HSE run on Na2V(SO4)F3 (P-1) finished: calculated least direct gap = 3.60 eV